Task: estimate the r²SCAN result for HoAgSe2 (space group I4_1md, no. 109).
Answer: electron effective mass in the ab plane 0.29 m_e and effective mass of electrons along the crystallographic c axis 0.16 m_e

Task: estimate the r²SCAN result for La5YSc2O12 (space group P1, no. 1).
Answer: electron band mass 0.71 m_e

Task: estimate the r²SCAN result for Ca3SiO (space group Imma, no. 74) (+1% isotropic strain within the (001) plane) (remark: without LO-TO splitting).
Answer: highest Γ-point phonon frequency 389 cm⁻¹

Q: What does r2SCAN+rVV10 give for KI (potassium iodide) (space group Fm-3m, no. 225)?
A: The cohesion energy is 2.88 eV/atom.
Experimentally, it has a cohesive energy of 124.3 kcal/mol (298 K).

Task: estimate the r2SCAN+U result for Na2NpMoO6 (space group P2_1/c, no. 14).
Answer: magnitude of the Np spin magnetic moment with spin-orbit coupling 1.21 μB, magnitude of the Mo spin magnetic moment with spin-orbit coupling 0.99 μB and total spin magnetic moment with spin-orbit coupling 2.92 μB per formula unit

Q: What does r²SCAN give for a WPt4Cu3(100) slab (space group I4/mmm, no. 139) (film thickness 9.7 Å)?
A: The E_vac − EF is 5.13 eV.

Q: What does PBEsol, from the optical spectrum give for MgPtSn (space group F-43m, no. 216) (wavelength: 633, thickness: 10)?
A: The ħω_p (Drude) is 7.21 eV.

Task: estimate the r²SCAN result for Ca5Ga2Al (space group I4/mcm, no. 140).
Answer: electric field gradient Vzz at Ga -7.36 ×10²¹ V/m², EFG asymmetry (Ga) 0.21, Ga quadrupolar coupling magnitude 30.4 MHz, highest nuclear quadrupole resonance frequency of gallium 15.3 MHz, electric field gradient Vzz at Al 0.45 ×10²¹ V/m² and EFG asymmetry (Al) 0.00